{"compound": "Ta2MoGeSi5", "space_group": "Cm", "method": "PBEsol", "volume of the unit cell [Å³]": 257.3, "number of formula units Z": 2}
{"compound": "titanium ruthenium oxide (Ti2RuO7)", "space_group": "P21/c", "method": "r2SCAN+rVV10", "unit cell volume [Å³]": 417.6, "number of atoms in the cell": 40, "volume per atom [Å³]": 10.44}
{"compound": "Cs3LuAs2", "space_group": "Immm", "method": "r2SCAN+rVV10", "volume of the conventional unit cell (Z = 4) [Å³]": 1194, "volume per atom [Å³]": 49.75}
{"compound": "titanium molybdenum zirconium carbide (TiMoZrC)", "space_group": "P63mc", "method": "MACE-MPA-0 (machine-learned potential)", "volume of the unit cell (Z = 2) [Å³]": 121.5}
{"compound": "Zn2SSe", "space_group": "P-4m2", "method": "PBEsol", "cell volume [Å³]": 83.14, "number of atoms in the cell": 4, "volume per atom [Å³]": 20.78}
{"compound": "alpha-Ga2O3", "space_group": "R-3c", "method": "HSE06", "conventional cell volume (hexagonal axes) [Å³]": 288.9, "number of formula units Z": 6, "volume per atom [Å³]": 9.630}
{"compound": "KCa7GaSn6Te7O42", "space_group": "P3", "method": "r2SCAN+rVV10", "conventional cell volume (64 atoms) [Å³]": 857.6}
{"compound": "MgBr2 (magnesium bromide)", "space_group": "R-3m", "method": "PET-MAD-S 1.6+D3(BJ) (machine-learned potential)", "cell volume V (hexagonal axes, Z = 3) [Å³]": 238.3, "volume per atom [Å³]": 26.48}
{"compound": "La2NBr3", "space_group": "Ibam", "method": "r2SCAN", "unit cell volume [Å³]": 665.8, "number of atoms in the cell": 24, "volume per atom [Å³]": 27.74}
{"compound": "Ca4Pb3Sn intermetallic", "space_group": "P4/mmm", "method": "PBEsol", "conventional cell volume [Å³]": 225.2, "number of atoms in the cell": 8}
{"compound": "Sc2TiSiO7", "space_group": "Cm", "method": "PBE", "unit cell volume [Å³]": 276.5, "number of formula units Z": 2}
{"compound": "KInOSe", "space_group": "Pmm2", "method": "PBE+D3(BJ)", "unit cell volume [Å³]": 103.4, "number of atoms in the cell": 4}
{"compound": "Mg2WCu3 intermetallic", "space_group": "P4/mmm", "method": "SOGGA", "unit cell volume (6 atoms) [Å³]": 85.17}
{"compound": "Mo3Ru3Ga2 intermetallic", "space_group": "R3m", "method": "r2SCAN", "unit cell volume (hexagonal axes) [Å³]": 346.1, "number of atoms in the cell": 24}
{"compound": "BiAsO4", "space_group": "P21/c", "method": "r2SCAN+rVV10", "volume of the unit cell [Å³]": 318.5, "number of atoms in the cell": 24, "volume per atom [Å³]": 13.27}
{"compound": "FeRh3 intermetallic", "space_group": "P63/mmc", "method": "r2SCAN", "conventional cell volume [Å³]": 107.7, "number of atoms in the cell": 8}
{"compound": "ramsdellite titanium dioxide", "space_group": "Pnma", "method": "r2SCAN+rVV10", "unit cell volume [Å³]": 133.3, "number of formula units Z": 4}
{"compound": "Ca5Mn4O9", "space_group": "Cm", "method": "PBE+U", "unit cell volume [Å³]": 461.2, "number of formula units Z": 2}
{"compound": "LiPd4Au2Cd intermetallic", "space_group": "Pmmm", "method": "LDA", "cell volume V [Å³]": 120.0, "number of atoms in the cell": 8}
{"compound": "Ti5TaSiC3", "space_group": "P3m1", "method": "r2SCAN", "conventional cell volume [Å³]": 135.2, "number of formula units Z": 1}
{"compound": "Y3Pd2Mg4 intermetallic", "space_group": "C2/m", "method": "r2SCAN", "cell volume [Å³]": 429.1, "number of atoms in the cell": 18, "volume per atom [Å³]": 23.84}
{"compound": "BaZr3O4N2", "space_group": "Cm", "method": "r2SCAN", "unit cell volume (20 atoms) [Å³]": 351.6}
{"compound": "GeGaSbSe", "space_group": "P3m1", "method": "BEEF-vdW", "volume of the conventional unit cell [Å³]": 121.2, "number of formula units Z": 1, "volume per atom [Å³]": 30.29}
{"compound": "InTeI", "space_group": "P21/c", "method": "r2SCAN+rVV10", "unit cell volume [Å³]": 467.9, "number of formula units Z": 4}
{"compound": "lead zirconium bromide (PbZrBr6)", "space_group": "P312", "method": "rev-vdW-DF2", "cell volume V (8 atoms) [Å³]": 276.2, "volume per atom [Å³]": 34.53}
{"compound": "BaC2O5", "space_group": "C2/c", "method": "r2SCAN", "cell volume V (Z = 4) [Å³]": 483.8}
{"compound": "SnGeSi4", "space_group": "Imm2", "method": "GFN1-xTB (tight binding)", "volume of the unit cell (Z = 2) [Å³]": 286.3}
{"compound": "La2Ni4GaAl3", "space_group": "P-4m2", "method": "PBEsol", "cell volume V [Å³]": 171.1, "number of formula units Z": 1, "volume per atom [Å³]": 17.11}
{"compound": "AgNi3Cu2 intermetallic", "space_group": "P-3m1", "method": "r2SCAN+rVV10", "volume of the conventional unit cell (Z = 2) [Å³]": 140.9}
{"compound": "KBr·2H2O", "space_group": "I-42d", "method": "r2SCAN", "volume of the conventional unit cell (Z = 4) [Å³]": 467.2}
{"compound": "ScIn2Ga3Al6P12", "space_group": "P1", "method": "PET-OMat-S (machine-learned potential)", "volume of the conventional unit cell [Å³]": 532.5, "number of formula units Z": 1}
{"compound": "barium hafnium niobium oxide (Ba3HfNb2O9)", "space_group": "P4/mmm", "method": "PBEsol", "unit cell volume (15 atoms) [Å³]": 206.2}